- CuTeSe<sub>3</sub> [P-1]: DFT-HSE06 calculated band gap with spin-orbit coupling 0.00 eV
- LaAu3Ga2 [C2/m]: DFT-r2SCAN calculated band gap with spin-orbit coupling 0.00 eV